Formula  Symmetry  Case  Method  Remark  Result
PtSn(NH3)4Cl6  Cmce, no. 64  -  r²SCAN+rVV10  -  electron density of states mass 1.4 m_e; effective density of conduction states at 300 K 4e+19 per cm³; distance to the next conduction band 0.60 eV; hole mass 45 m_e; hole density of states mass 24 m_e; effective density of valence states at 300 K 3e+21 per cm³
CaWSbO6  C2/c, no. 15  -  r²SCAN+U  -  electrons per atom (filled shells, W 5d) 3.2; band centre from the valence band top (filled shells, W 5d) -5.04 eV; electrons per atom (filled shells, Sb 5s) 0.7; band centre from the valence band top (filled shells, Sb 5s) -9.27 eV; electrons per atom (filled shells, Sb 5p) 1.0; band centre from the valence band top (filled shells, Sb 5p) -6.39 eV
sodium digermanate (Na2Ge2O5)  C2/m, no. 12  -  DFT-PBEsol  -  energy of formation -1.66 eV per atom
La6NiSn2  P-62m  -  DFT (r2SCAN)  -  log moment slope with log volume 4.60; hydrostatic bulk modulus 41.5 GPa
Zr3O5Se  Pmmn, no. 59  -  r²SCAN+rVV10  -  density 6.14 g/cm³; energy above competing phases 34 meV/atom; cohesive energy 7.27 eV/atom
Zr3CoNiSi3  Amm2, no. 38  Au replacing Ni (Au_Ni), 1 in 6  r²SCAN-L  -  density of states within about 0.4 eV of the Fermi level 0.669 states/eV per atom
Ag5Sn  P-62m, no. 189  -  hybrid DFT (HSE06)  -  calculated band gap 0.00 eV
Cs3Co2Br8  R-3m, no. 166  -  r²SCAN+U+rVV10  -  energy of formation -1.25 eV per atom
anatase (titania)  -  C replacing O (C_O)  r²SCAN with HSE06 band edges  further charges may be stable  transition level above valence band (+4/-2) 3.04 eV; transition level below conduction band (+4/-2) 0.60 eV
PrRuSi2  P21/m, no. 11  -  DFT (r2SCAN)  -  colour CIELAB (L*) 72; colour CIELAB (a*) -2; colour CIELAB (b*) 2; colour CIELAB (C*) 3
BaYPt2Zn2  P-3m1, no. 164  -  DFT (r2SCAN)  -  plasma frequency 4.41 eV; rms Fermi velocity 5.13 ×10⁵ m/s; resistivity times mean free path 14.9 ×10⁻¹⁶ Ω m²; lowest plasma frequency 2.46 eV; highest plasma frequency 5.11 eV; resistivity times mean free path along best axis 11.8 ×10⁻¹⁶ Ω m²
K2CaSn2S4  C2/m, no. 12  -  r²SCAN+rVV10 shifted to the HSE06 gap  -  refractive index at 589 nm (perpendicular to the bc plane) 2.31; refractive index at 589 nm (along c) 2.80; refractive index at 589 nm (along b) 3.45